## orthorhombic TmNiBeSi in #63
DFT-PBE results
conventional cell volume: 239.2 Å³
number of atoms in the cell: 16

## trigonal ordered HgS₀.₃₇₅Se₀.₃₇₅Te₀.₂₅ in #156
PBE+D3 results
conventional cell volume: 473.6 Å³
number of atoms in the cell: 16

## chalcostibite copper antimony disulfide
PET-MAD-S 1.6 (machine-learned potential) results
conventional cell volume: 335.1 Å³
number of atoms in the cell: 16

## CoPdTiO6 in P2/c
r²SCAN+U results
conventional cell volume (Z = 2): 185.4 Å³
volume per atom: 10.30 Å³

## triclinic NaLiCdSiS₂Se₂ in #1
DFT-r2SCAN results
conventional cell volume (8 atoms): 191.7 Å³

## orthorhombic V₂FeGa in #40
DFT-r2SCAN results
conventional cell volume: 198.0 Å³
number of atoms in the cell: 16

## monoclinic Ba₁₅Cu₈SnO₂₄ in #5
r²SCAN+U results
conventional cell volume: 1629 Å³
number of atoms in the cell: 96
volume per atom: 16.97 Å³

## cubic TbCu₄Au in #216
DFT-r2SCAN results
conventional cell volume: 352.8 Å³
number of formula units Z: 4
volume per atom: 14.70 Å³